At the r2SCAN+U level, Bi2CuTiO6 [P21/c] shows a crystallographic density D_x of 8.50 g/cm³ and an E_compound − E_competing phases of 69 meV atom⁻¹.
According to DFT-r2SCAN, cubic BaSeS [P2₁3, #198] has a crystallographic density D_x of 3.89 g/cm³, an E_compound − E_competing phases of 125 meV atom⁻¹ and an E_coh per atom of 4.03 eV/atom.
According to DFT-r2SCAN, cubic LuY₃ [Pm3̄m, #221] has a crystallographic density D_x of 5.70 g/cm³, an E_coh per atom of 4.08 eV/atom and a N(E_F) of 1.708 per eV per atom.
At the DFT-r2SCAN level, monoclinic Ni₂IrZn₂ [C2/m, #12] shows a crystallographic density D_x of 11.89 g/cm³, an E_compound − E_competing phases of 85 meV atom⁻¹, an E_coh per atom of 3.97 eV/atom and a N(E_F) of 0.63 per eV per atom.
At the DFT-r2SCAN level, trigonal SrCdAsH [P3m1, #156] shows a crystallographic density D_x of 5.35 g/cm³, an E_compound − E_competing phases of 32 meV atom⁻¹ and an E_coh per atom of 2.75 eV/atom.
At the r2SCAN+U level, monoclinic MnB₂O₄ [C2, #5] shows a crystallographic density D_x of 3.97 g/cm³.
At the DFT-r2SCAN level, orthorhombic K₂PtAs₂ [Pbca, #61] shows a crystallographic density D_x of 5.98 g/cm³ and an E_coh per atom of 3.19 eV/atom.
At the r2SCAN+U level, tetragonal CrBrCl [I4₁md, #109] shows a crystallographic density D_x of 3.53 g/cm³ and an E_compound − E_competing phases of 6 meV atom⁻¹.
According to DFT-r2SCAN, monoclinic Rb₂Te₅ [C2/m, #12] has a crystallographic density D_x of 4.74 g/cm³, an E_compound − E_competing phases of -20 meV atom⁻¹ and an E_coh per atom of 2.48 eV/atom.
At the DFT-r2SCAN level, monoclinic KPO₃ [P2₁/c, #14] shows a crystallographic density D_x of 2.61 g/cm³ and an E_coh per atom of 5.00 eV/atom. When KPO3 (phase not stated) is measured, the density is 2.393 g/cm³.
According to DFT-r2SCAN, tetragonal PuRu₂Si₂ [I4/mmm, #139] has a crystallographic density D_x of 9.89 g/cm³, an E_compound − E_competing phases of -139 meV atom⁻¹, an E_coh per atom of 5.87 eV/atom and a N(E_F) of 0.45 per eV per atom.
According to DFT-PBEsol, hexagonal close-packed La has a crystallographic density D_x of 6.680 g/cm³, an average distance from each atom to its closest neighbor of 3.652 Å, a unit-cell parameter a of 3.652 Å, a lattice parameter c of 5.978 Å and a La-site bond length averaged over the 12 nearest neighbours of 3.655 Å. As measured, La (α, P63/mmc) has a density of 6.17 g/cm³ (300 K).
At the DFT-PBE level, tetragonal CaCd₃In₄ [P4/mmm, #123] shows a crystallographic density D_x of 6.79 g/cm³, an E_compound − E_competing phases of 32 meV atom⁻¹, an E_coh per atom of 1.81 eV/atom and a N(E_F) of 0.42 per eV per atom.
According to r2SCAN+rVV10, hexagonal HfZr₄Sb₄ [P6̄c2, #188] has a crystallographic density D_x of 8.68 g/cm³, an E_compound − E_competing phases of 53 meV atom⁻¹, an E_coh per atom of 5.40 eV/atom and a N(E_F) of 0.67 per eV per atom.
According to r2SCAN+rVV10, Rb4SbBr [P4/mmm] has a crystallographic density D_x of 3.05 g/cm³, an E_compound − E_competing phases of 55 meV atom⁻¹ and an E_coh per atom of 2.22 eV/atom.
According to DFT-r2SCAN, tetragonal Pt₅CuGa₂ [I4/mmm, #139] (treated as non-magnetic) has a crystallographic density D_x of 16.85 g/cm³, an E_coh per atom of 5.23 eV/atom and a N(E_F) of 0.383 per eV per atom.
According to DFT-r2SCAN, hexagonal Pb₂CdF₆ [P6̄2m, #189] has a crystallographic density D_x of 8.41 g/cm³ and an E_compound − E_competing phases of 27 meV atom⁻¹.
At the DFT-r2SCAN level, RbAg(CN)3 [C222] shows a crystallographic density D_x of 1.54 g/cm³, an E_compound − E_competing phases of 500 meV atom⁻¹ and an E_coh per atom of 4.79 eV/atom.
According to DFT-r2SCAN, monoclinic CaFeVO₅ [C2/c, #15] has a crystallographic density D_x of 3.85 g/cm³, an E_compound − E_competing phases of 30 meV atom⁻¹ and an E_coh per atom of 5.77 eV/atom.
According to r2SCAN+rVV10, Rb6As2Te7 [P-1] has a crystallographic density D_x of 4.64 g/cm³, an E_compound − E_competing phases of 26 meV atom⁻¹ and an E_coh per atom of 2.73 eV/atom.
According to DFT-r2SCAN, tetragonal Sr₃Fe₂O₅Br₂ [I4/mmm, #139] has a crystallographic density D_x of 4.99 g/cm³, an E_compound − E_competing phases of -20 meV atom⁻¹ and an E_coh per atom of 5.06 eV/atom.
According to DFT-PBEsol, trigonal MgZn₂S₃ [P3m1, #156] has a crystallographic density D_x of 3.428 g/cm³, an average distance from each atom to its closest neighbor of 2.337 Å, a unit-cell parameter a of 3.850 Å, a lattice parameter c of 9.479 Å and a Mg-site bond length averaged over the 4 nearest neighbours of 2.409 Å.
At the r2SCAN+rVV10 level, orthorhombic Pb₃O(BO₃)F [Pbcm, #57] shows a crystallographic density D_x of 8.16 g/cm³, an E_compound − E_competing phases of 4 meV atom⁻¹ and an E_coh per atom of 5.00 eV/atom.
At the DFT-r2SCAN level, cubic Ba₂GdWO₆ [Fm3̄m, #225] shows a crystallographic density D_x of 7.79 g/cm³ and an E_coh per atom of 6.39 eV/atom.